Calculated properties

r²SCAN+rVV10 run on Cs2Mg2Te3 (C2/m) finished: quadrupole coupling size (Mg) = 2.41 MHz, highest NQR line (Mg) = 0.665 MHz
r²SCAN+U run on MgV₆O₁₅ (P1) finished: log moment slope with log volume = 0.23, hydrostatic bulk modulus = 85.2 GPa
r²SCAN+rVV10 run on YMgAlSe₄ (Imma) finished: bulk modulus = 67 GPa
r²SCAN+rVV10 run on I-42d CdSnAs2(101) on I-42d AgInSe2(101), fit 2 finished: work of separation = 0.67 J/m², shortest distance across = 2.57 Å, interface dipole = -0.09 eV
r²SCAN+U shifted to the HSE06 gap run on Li3Ni4FeO8 (P-1) finished: refractive index at 589 nm (at 44° from c) = 2.52, refractive index at 589 nm (at 49° from b) = 2.68, refractive index at 589 nm (at 22° from a) = 2.79
GW (G₀W₀@r²SCAN) run on AgAl₅Se₈ (P4̄2m) finished: computed band gap = 2.79 eV
r²SCAN with HSE06 band edges run on InAs(001) contacted by Rh (remark: this method failed a lab check: a barrier's change between two contacts on one III–V crystal; this method failed a lab check: a barrier's change between two nitrides or other such compounds on Si or Ge) finished: electron barrier = -0.303 eV, hole barrier = 0.552 eV
DD-RSH-CAM run on clinopyroxene MgGeO₃, lithium incorporated on the magnesium sublattice, 4e (0, 0.73, 0.25) (remark: further charges may be stable) finished: transition level above valence band (0/-1) = 2.46 eV, transition level below conduction band (0/-1) = 4.17 eV
AMSET (on r²SCAN's bands) run on ZnIn₂SnO₆ (R3) finished: mobility of electrons in the cell = 276.8 cm²/(V s), mobility of holes in the cell = 3.9 cm²/(V s)
DFT (PBEsol) run on LaCoGe (P4/nmm) finished: net magnetic moment = 0.13 μB/atom
DFT (r2SCAN) run on α-GaPO₄ finished: vibrational free energy (50 K) = 94 meV/atom, vibrational free energy (100 K) = 92 meV/atom, vibrational free energy (200 K) = 84 meV/atom, vibrational free energy (298 K) = 69 meV/atom, vibrational free energy (600 K) = -5 meV/atom, vibrational free energy (1000 K) = -155 meV/atom
DFT (r2SCAN) run on Zr2FeIr3Si4 (P-4m2) finished: states at the Fermi level = 0.44 per eV per atom